Computed values

## Pa(SO₄)₂I [P-3m1, no. 164]
r2SCAN results
energy above the convex hull: 54 meV/atom
cohesive energy of the solid: 4.85 eV per atom
mass density: 4.53 g/cm^3
formation energy E_f calculated with spin–orbit coupling (SOC): -1.839 eV per atom

## EuTiF₆ [Fm-3m, no. 225]
r2SCAN results
energy above the convex hull: 6 meV/atom
cohesive energy of the solid: 5.41 eV per atom
mass density: 3.39 g/cm^3

## FrRb3S2 [P-4m2]
r²SCAN+rVV10 results
energy above the convex hull: 20 meV/atom
mass density: 3.72 g/cm^3
formation energy E_f calculated with spin–orbit coupling (SOC): -1.201 eV per atom

## Cs2NaTlAs2 [Ibam]
r²SCAN+rVV10 results
energy above the convex hull: 0.0 meV/atom
cohesive energy of the solid: 2.41 eV per atom
mass density: 5.31 g/cm^3
formation energy E_f calculated with spin–orbit coupling (SOC): -0.550 eV per atom

## Ba₂CoRuO₆ [Cm, no. 8]
r²SCAN+U results
energy above the convex hull: 26 meV/atom
mass density: 6.61 g/cm^3

## Rb₂PuI₂Br₄ [C2/m, no. 12]
r²SCAN+rVV10 results
energy above the convex hull: 34 meV/atom
cohesive energy of the solid: 3.27 eV per atom
mass density: 4.77 g/cm^3
formation energy E_f calculated with spin–orbit coupling (SOC): -1.704 eV per atom

## Na₂H₂Se [C2/c, no. 15]
r2SCAN results
energy above the convex hull: 33 meV/atom
cohesive energy of the solid: 2.60 eV per atom
mass density: 2.57 g/cm^3

## Ca₇RhN₆ [Ibam, no. 72]
r2SCAN results
energy above the convex hull: 88 meV/atom
cohesive energy of the solid: 4.26 eV per atom
mass density: 3.46 g/cm^3

## C₁₅H₁₆O₅ [P-1, no. 2]
r²SCAN+rVV10 results
energy above the convex hull: 198 meV/atom
cohesive energy of the solid: 4.95 eV per atom
mass density: 1.45 g/cm^3

## CeCuSbH [P3m1, no. 156]
r2SCAN results
energy above the convex hull: 0.0 meV/atom
cohesive energy of the solid: 4.00 eV per atom
mass density: 7.31 g/cm^3
formation energy E_f calculated with spin–orbit coupling (SOC): -0.806 eV per atom

## Sn2SBrCl [P2/c]
r²SCAN+rVV10 results
energy above the convex hull: 78 meV/atom
cohesive energy of the solid: 3.31 eV per atom
mass density: 4.27 g/cm^3
formation energy E_f calculated with spin–orbit coupling (SOC): -0.743 eV per atom

## LiScGe₂O₆ [P2₁/c, no. 14]
r2SCAN results
energy above the convex hull: 1 meV/atom
cohesive energy of the solid: 5.48 eV per atom
mass density: 4.14 g/cm^3

## KNa₂Tl₃Cl₆ [C2/m, no. 12]
r²SCAN+rVV10 results
energy above the convex hull: 36 meV/atom
cohesive energy of the solid: 3.18 eV per atom
mass density: 4.49 g/cm^3
formation energy E_f calculated with spin–orbit coupling (SOC): -1.624 eV per atom

## Na3LaNp2Te6 [C2/m]
r²SCAN+rVV10 results
energy above the convex hull: 0.0 meV/atom
cohesive energy of the solid: 4.15 eV per atom
mass density: 6.04 g/cm^3

## Rb3YBi2S6 [C2/m]
r²SCAN+rVV10 results
energy above the convex hull: 0.0 meV/atom
cohesive energy of the solid: 3.89 eV per atom
mass density: 4.74 g/cm^3
formation energy E_f calculated with spin–orbit coupling (SOC): -1.293 eV per atom

## HgCrNpO₆ [C2/c, no. 15]
r²SCAN+U results
energy above the convex hull: 85 meV/atom
mass density: 7.84 g/cm^3